Formula; Space group; Theory; ρ [g/cm^3]; Energy relative to the most stable decomposition products [meV atom⁻¹]; Cohesive energy Ec [eV per atom]; DOS at the Fermi level [per eV per atom]
MnFeB2; No. 26; DFT-r2SCAN; 6.61; 18; 5.44; 0.46